* Mo in Rh at 500 K: r2SCAN grain boundary segregation free energy -0.164 eV, E_seg,min -0.175 eV, volume increase per atom of solute in solid solution 1.489 Å^3
* O in Ir at 800 K: r2SCAN grain boundary segregation free energy -1.238 eV, E_seg,min -1.461 eV, volume increase per atom of solute in solid solution 0.693 Å^3
* Sn-doped Cu at 400 K: r2SCAN grain boundary segregation free energy -0.634 eV, E_seg,min -1.01 eV, volume increase per atom of solute in solid solution 10.6 Å^3
* Os in Rh at 550 K: r2SCAN grain boundary segregation free energy -0.122 eV, E_seg,min -0.116 eV, volume increase per atom of solute in solid solution 0.198 Å^3